CoPuF6 (space group R-3) was studied in r2SCAN+U, where its volume per atom equals 15.3 A^3/atom.
GaIn3N4 (space group R-3m, rhombohedral) was studied in r²SCAN, where its volume per atom equals 11.9 A^3/atom.
A random alloy of Ag3As0.75P0.25O4 (space group P-43n) was studied in r²SCAN (remark: The cell didn't keep the structure that is given, since the atoms of one kind of site moved 0.27 Å together, so its values are those of a distorted form), where its volume per atom equals 14.3 A^3/atom.
vacancy-ordered double perovskite Rb2PtBr6 was studied in r2SCAN+rVV10, where its volume per atom equals 30.8 A^3/atom.
Within MACE-MPA-0 (machine-learned potential), Hg2Sn4Se5Te (space group P3m1) is found to have a volume per atom of 27.2 A^3/atom.
LaAsO4 (space group I41/a, tetragonal) was studied in r2SCAN+D3(BJ)-ATM, where its volume per atom equals 13.2 A^3/atom.
Within r2SCAN+rVV10, Y2Cu4As5 (space group I4/mmm) (no spin) is found to have a volume per atom of 17.6 A^3/atom.
Sc4C2SSe (space group P-6m2, hexagonal) was studied in rVV10, where its volume per atom equals 16.2 A^3/atom.
Within GGA-PBEsol, TaAlIr3 (space group Cmcm, orthorhombic) is found to have a volume per atom of 14.7 A^3/atom.
Zr3Ti2Ir3 (space group P63/mcm, hexagonal) was studied in GGA-PBEsol, where its volume per atom equals 17.4 A^3/atom.
MgCu2GeTe2Se2 (space group Fmm2) was studied in DFT-LDA, where its volume per atom equals 24.3 A^3/atom.
Within r2SCAN+rVV10, AlSbSiO6 (space group P321, trigonal) is found to have a volume per atom of 9.1 A^3/atom.